Calculated properties

HSE06 + SOC predicts that CuSbF₆ in #225 has an intrinsic Seebeck coefficient at room temperature of -413 μV/K, an intrinsic Seebeck coefficient at 600 K of -223 μV/K and an intrinsic Seebeck coefficient at 900 K of -170 μV/K.
r2SCAN, with a whole hole gives VPdSi in Pnma (element: Si, hole: whole) a full-core-hole (FCH) Si 1s photoabsorption cross section at the lowest-energy peak of 0.237 Mb.
r2SCAN shifted to the HSE06 gap predicts that SrPdUO₆ in #163 has a refractive index perpendicular to the c axis at 589 nm of 2.40 and a RI at 589 nm (along c) of 2.11.
LDA+SOC predicts that WCo in #51 has a lowest zone-center optical phonon frequency (negative if imaginary) of 73.83 cm-1.
HSE06 hybrid DFT gives C₁₅H₁₃ClN₂O₂ in #2 a computed minimum direct band gap of 3.51 eV and a computed E_g^SOC of 3.46 eV.
HSE06 hybrid DFT predicts that wurtzite ZnTe (ε_biax = +3% in the (112̄0) plane) has a length of lattice vector a of 4.412 Å, a lattice parameter c of 7.342 Å, a calculated density of 5.311 g/cm³, a mean NN distance of 2.679 Å, a shortest Te–X distance (X in the first shell) of 2.679 Å and a longest Te bond length in the first coordination shell of 2.724 Å. Experiment gives unstrained ZnTe (wurtzite, P63mc) a = 4.31, c = 7.09 Å (298 K). Experiment gives unstrained ZnTe (zincblende, F-43m) a density of 5.7 g/cm³.
r2SCAN meta-GGA gives Y₁₂Rh₆Sn in #204 a shear modulus μ of 34.5 GPa, a Young's modulus E of 88.2 GPa, a lateral contraction ratio ν of 0.28, a calculated density of 6.17 g/cm³, a bulk modulus B of 66.1 GPa and a universal anisotropic index of 0.01.
DFT (PBEsol) gives MgZnS2 in R3m (on the lattice of MgZnSe2) (remark: without LO-TO splitting) a highest optical phonon frequency at Γ of 288 cm-1.